Calculated properties

Within r²SCAN+rVV10, P4_2/mnm IrO2(110) on top of Pm-3m KZnF3(100) is found to have a minimum atom–atom distance between film and substrate of 1.92 Å and a dipole potential step across the interface of 0.905 eV.
Within r²SCAN+rVV10, Pbcn V2C(111) on top of C2/m HgCdO2(11-1) is found to have a minimum atom–atom distance between film and substrate of 1.75 Å and a dipole potential step across the interface of -0.418 eV.